First-principles data

## BeEuH4 [Pnma]
r2SCAN results
average Bader volume per Eu atom: 18.7 Å^3
average Bader volume per Be atom: 2.1 Å^3
average Bader volume per H atom: 9.4 Å^3

## BeTlRbCl4 [P21/m]
r2SCAN+rVV10 results
average Bader volume per Rb atom: 25.9 Å^3
average Bader volume per Tl atom: 32.6 Å^3
average Bader volume per Be atom: 1.8 Å^3
average Bader volume per Cl atom: 31.7 Å^3

## TaO2 [P21/c]
r2SCAN results
average Bader volume per Ta atom: 10.3 Å^3
average Bader volume per O atom: 12.3 Å^3

## Sc2Na2TeS6 [C2/m]
r2SCAN results
average Bader volume per Na atom: 9.5 Å^3
average Bader volume per Sc atom: 10.2 Å^3
average Bader volume per Te atom: 18.8 Å^3
average Bader volume per S atom: 31.5 Å^3

## NbHf3O [Pm-3m]
r2SCAN results
average Bader volume per Hf atom: 17.5 Å^3
average Bader volume per Nb atom: 25.5 Å^3
average Bader volume per O atom: 9.7 Å^3

## ZnRh4Sr2As3 [P-4m2]
r2SCAN results
average Bader volume per Sr atom: 17.1 Å^3
average Bader volume per Rh atom: 19.8 Å^3
average Bader volume per Zn atom: 13.7 Å^3
average Bader volume per As atom: 19.2 Å^3

## PdY2Te [R3m]
r2SCAN+rVV10 results
average Bader volume per Y atom: 16.9 Å^3
average Bader volume per Pd atom: 33.6 Å^3
average Bader volume per Te atom: 40.7 Å^3

## ScHf3Sn2C2 [P3m1]
r2SCAN results
average Bader volume per Sc atom: 10.8 Å^3
average Bader volume per Hf atom: 13.8 Å^3
average Bader volume per Sn atom: 28.8 Å^3
average Bader volume per C atom: 15.1 Å^3

## Ru2ScBa3O9 [P-3m1]
r2SCAN results
average Bader volume per Ba atom: 20.9 Å^3
average Bader volume per Sc atom: 8.2 Å^3
average Bader volume per Ru atom: 10.1 Å^3
average Bader volume per O atom: 12.0 Å^3

## LaLiRbBr5 [C2/c]
r2SCAN+rVV10 results
average Bader volume per Rb atom: 30.3 Å^3
average Bader volume per Li atom: 4.0 Å^3
average Bader volume per La atom: 21.7 Å^3
average Bader volume per Br atom: 45.2 Å^3

## ZrRhPdAl [F-43m]
r2SCAN results
average Bader volume per Zr atom: 12.5 Å^3
average Bader volume per Rh atom: 22.1 Å^3
average Bader volume per Pd atom: 20.4 Å^3
average Bader volume per Al atom: 9.3 Å^3

## NbInMg2N4 [Pmn21]
r2SCAN results
average Bader volume per Mg atom: 5.3 Å^3
average Bader volume per In atom: 15.2 Å^3
average Bader volume per Nb atom: 11.7 Å^3
average Bader volume per N atom: 18.0 Å^3